Calculated properties

r2SCAN run on Zn5Ag4Cu in #123 finished: mean Bader basin volume (Cu) = 13.0 Å³, mean Bader basin volume (Ag) = 17.7 Å³, mean Bader basin volume (Zn) = 13.0 Å³
r2SCAN+U run on Fe4OF6 in #2 finished: mean Bader basin volume (Fe) = 10.1 Å³, mean Bader basin volume (O) = 14.0 Å³, mean Bader basin volume (F) = 12.1 Å³
r2SCAN run on BaRhZn2Ge in P4/mmm finished: mean Bader basin volume (Ba) = 27.5 Å³, mean Bader basin volume (Rh) = 21.2 Å³, mean Bader basin volume (Zn) = 19.7 Å³, mean Bader basin volume (Ge) = 24.6 Å³
r2SCAN run on Sc5Mg5Ag2 in C2/m finished: mean Bader basin volume (Sc) = 17.2 Å³, mean Bader basin volume (Mg) = 18.7 Å³, mean Bader basin volume (Ag) = 45.0 Å³
r2SCAN+rVV10 run on ordered TlI0.4Cl0.6 in #12 finished: mean Bader basin volume (Tl) = 32.4 Å³, mean Bader basin volume (I) = 49.6 Å³, mean Bader basin volume (Cl) = 32.7 Å³
r2SCAN run on GaAu8Sb2 in #12 finished: mean Bader basin volume (Au) = 21.0 Å³, mean Bader basin volume (Ga) = 15.0 Å³, mean Bader basin volume (Sb) = 22.5 Å³
r2SCAN run on cadmium chromium sulfide thiospinel finished: mean Bader basin volume (Cd) = 19.9 Å³, mean Bader basin volume (Cr) = 9.9 Å³, mean Bader basin volume (S) = 24.1 Å³
r2SCAN run on RuHfB4 in #65 finished: mean Bader basin volume (Hf) = 11.6 Å³, mean Bader basin volume (Ru) = 13.3 Å³, mean Bader basin volume (B) = 7.9 Å³
r2SCAN run on Zn2Cu2Ca3As4 in #164 finished: mean Bader basin volume (Ca) = 13.7 Å³, mean Bader basin volume (Cu) = 17.0 Å³, mean Bader basin volume (Zn) = 15.2 Å³, mean Bader basin volume (As) = 29.3 Å³
r2SCAN+rVV10 run on C14H8Cl2N4O2 in #12 finished: mean Bader basin volume (C) = 9.1 Å³, mean Bader basin volume (H) = 6.1 Å³, mean Bader basin volume (O) = 14.3 Å³, mean Bader basin volume (N) = 16.3 Å³, mean Bader basin volume (Cl) = 31.5 Å³
r2SCAN run on BaCaSiO4 in P21/m finished: mean Bader basin volume (Ba) = 24.6 Å³, mean Bader basin volume (Ca) = 11.9 Å³, mean Bader basin volume (Si) = 2.8 Å³, mean Bader basin volume (O) = 16.6 Å³
r2SCAN run on Re2PuSiC in #63 finished: mean Bader basin volume (Pu) = 18.9 Å³, mean Bader basin volume (Re) = 17.2 Å³, mean Bader basin volume (Si) = 13.3 Å³, mean Bader basin volume (C) = 12.1 Å³
r2SCAN run on Al6Ir5Rh in #65 finished: mean Bader basin volume (Rh) = 19.8 Å³, mean Bader basin volume (Ir) = 23.1 Å³, mean Bader basin volume (Al) = 4.2 Å³
r2SCAN run on HgGeP2O8 in #12 finished: mean Bader basin volume (Hg) = 21.4 Å³, mean Bader basin volume (Ge) = 5.7 Å³, mean Bader basin volume (P) = 2.8 Å³, mean Bader basin volume (O) = 14.3 Å³
r2SCAN+rVV10 run on K3Np2HfS6 in C2/m finished: mean Bader basin volume (K) = 20.4 Å³, mean Bader basin volume (Np) = 21.3 Å³, mean Bader basin volume (Hf) = 13.2 Å³, mean Bader basin volume (S) = 30.4 Å³
r2SCAN+rVV10 run on NH4K5Zn4Sn5S17 in #119 finished: mean Bader basin volume (K) = 21.5 Å³, mean Bader basin volume (Zn) = 13.1 Å³, mean Bader basin volume (Sn) = 17.8 Å³, mean Bader basin volume (N) = 17.1 Å³, mean Bader basin volume (H) = 4.0 Å³, mean Bader basin volume (S) = 34.0 Å³
r2SCAN run on Sn5PdLa in #123 finished: mean Bader basin volume (La) = 22.8 Å³, mean Bader basin volume (Pd) = 20.3 Å³, mean Bader basin volume (Sn) = 27.4 Å³
r2SCAN+rVV10 run on YCeRb2S4 in #10 finished: mean Bader basin volume (Rb) = 27.7 Å³, mean Bader basin volume (Ce) = 20.4 Å³, mean Bader basin volume (Y) = 14.9 Å³, mean Bader basin volume (S) = 33.9 Å³
r2SCAN run on HfAgAu2 in Pmmn finished: mean Bader basin volume (Hf) = 13.2 Å³, mean Bader basin volume (Ag) = 16.6 Å³, mean Bader basin volume (Au) = 21.0 Å³
r2SCAN run on HgLi2P4O12 in #14 finished: mean Bader basin volume (Li) = 3.3 Å³, mean Bader basin volume (Hg) = 18.4 Å³, mean Bader basin volume (P) = 2.9 Å³, mean Bader basin volume (O) = 15.9 Å³
r2SCAN run on CuPd5As in #123 finished: mean Bader basin volume (Pd) = 16.2 Å³, mean Bader basin volume (Cu) = 11.7 Å³, mean Bader basin volume (As) = 13.8 Å³
r2SCAN+rVV10 run on Sn4Cs3Cl12 in #229 finished: mean Bader basin volume (Cs) = 39.6 Å³, mean Bader basin volume (Sn) = 19.5 Å³, mean Bader basin volume (Cl) = 33.2 Å³
r2SCAN+rVV10 run on PaSeBr2 in #11 finished: mean Bader basin volume (Pa) = 21.4 Å³, mean Bader basin volume (Se) = 36.5 Å³, mean Bader basin volume (Br) = 39.3 Å³
r2SCAN+U run on Fe3V(PO4)6 in R3 finished: mean Bader basin volume (Fe) = 7.2 Å³, mean Bader basin volume (V) = 6.1 Å³, mean Bader basin volume (P) = 2.8 Å³, mean Bader basin volume (O) = 15.9 Å³